When ScNb$_2$Ga$_2$ [P4/nmm, no. 129] is calculated with PBE, the ΔH$_f$ is -0.36 eV atom⁻¹.
We ran r2SCAN+D4 on CuAu-type LiBi and found that its ΔH$_f$ is -0.40 eV atom⁻¹.
We ran r2SCAN+rVV10 on SrAu4 [Cmmm] and found that its ΔH$_f$ is -0.40 eV atom⁻¹.
When AgIn3 [P-6m2] is calculated with optB88-vdW, the ΔH$_f$ is 0.06 eV atom⁻¹.
We ran r2SCAN on Rb$_2$CrH$_4$ [P4/mmm, no. 123] and found that its ΔH$_f$ is -0.16 eV atom⁻¹.
We ran r2SCAN+rVV10 on BiBeF$_5$ [P1, no. 1] and found that its ΔH$_f$ is -2.98 eV atom⁻¹.
We ran r2SCAN on Pd$_7$Ga$_3$ [C2/m, no. 12] and found that its ΔH$_f$ is -0.55 eV atom⁻¹.
When CsGaS$_2$ [C2, no. 5] is calculated with r2SCAN, the ΔH$_f$ is -1.20 eV atom⁻¹.
When Zn2GaAl3O8 [R-3m] is calculated with r2SCAN, the ΔH$_f$ is -2.67 eV atom⁻¹.
When Zn$_2$SiS$_4$ [Pmc2$_1$, no. 26] is calculated with r2SCANh, the ΔH$_f$ is -0.91 eV atom⁻¹.
When L21 Rh$_2$ZrSn is calculated with PBE, the ΔH$_f$ is -0.74 eV atom⁻¹.
We ran r2SCAN+rVV10 on Nb5Se2 [I4/mmm] and found that its ΔH$_f$ is -0.53 eV atom⁻¹.